DFT results

| crystal | symmetry | system | method | formation enthalpy [eV atom⁻¹] | experiment |
|---|---|---|---|---|---|
| orthorhombic SbO2(OH) | Fdd2 | - | r2SCAN | -1.28 | - |
| Zr7Sb | P-6m2 | - | r²SCAN+rVV10 | -0.19 | - |
| PtBr2 | Pnnm | - | r2SCAN | -0.28 | PtBr2 (phase not stated): formation enthalpy = -82 kJ/mol (298 K) |
| cubic AcH3 | Fm-3m | - | r2SCAN | -0.68 | - |
| orthorhombic V3B4 | Immm | - | r2SCAN | -0.88 | formation enthalpy = -486.6 kJ/mol (298 K) |
| tetragonal CsRh4Zn2Si2 | P4/mmm | - | r2SCAN | -0.45 | - |
| orthorhombic Y6Ni2Sn | Immm | - | r2SCAN | -0.40 | - |
| Cd3PI2Br | Pm | - | HSE06+D3 | -0.50 | - |
| orthorhombic Li2FeO3 | Cmc2_1 | - | r²SCAN+U | -1.72 | - |
| trigonal MgB2H2 | P-3m1 | - | PBE | 0.06 | - |
| orthorhombic SbO2 | Pmmn | - | PBE | -1.18 | Sb2O4 (phase not stated): formation enthalpy = -213 kcal/mol, or -1.539 eV/atom (298 K) |
| cubic K6OI2 | Fm-3m | - | r²SCAN+rVV10 | -1.08 | - |
| LiPbF3 | R-3c | - | r2SCAN | -2.79 | - |
| RaB2S4 | I422 | - | r²SCAN+rVV10 | -1.10 | - |
| CaMn2B2 | I4/mmm | - | r2SCAN | -0.18 | - |
| hexagonal Lu2Co3Si | P6_3/mmc | no spin | r2SCAN | -0.38 | - |